DFT results

Q: What does PBEsol give for MoRu2Ni2 [Fmm2]?
A: The unit cell volume (Z = 4) is 251.7 Å³.

Task: estimate the MS2 result for UAl3 [Pm-3m].
Answer: unit cell volume 76.16 Å³, number of atoms in the cell 4 and volume per atom 19.04 Å³